Computed values

Crystal  Symmetry  Theory  Remark  Total spin moment [μB per formula unit]
Ba3Ru2O7  I4/mmm  PBEsol  doubtful  2.34
HgPt(CN)2  Pmn21  r2SCAN+rVV10  -  0.00
FeNi2B  Pnma  r²SCAN  -  3.29
ThTe  Fm-3m  r2SCAN+rVV10  -  0.00
LaY(BO3)2  P1  r²SCAN  -  0.00
LaAl3Te6  P4/ncc  r2SCAN+rVV10  -  0.00
Mn3P  I-4  r²SCAN  other calculations of this phase find no net moment  9.40
BiVSe4  P-6m2  MS2  another spin order may be lower  1.07
double perovskite NaPr2IrO6  -  r²SCAN  4f moments left out  0.00
FeNi5  Cmmm  LDA  -  5.66
Mn3Pt2CuSb3  Imm2  r²SCAN  -  13.12
gamma1-Cr5Al8  -  r²SCAN  -  0.00
BiCrO4  Cmcm  r2SCAN+U  -  0.00
CeHf6O9N3  P1  r²SCAN  the magnetic order is undecided  1.00
(NH4)2VOF4  Pna21  r2SCAN+U+rVV10  -  1.00
Hf6TiMnPd4  I4mm  AM05  not the ground state  2.70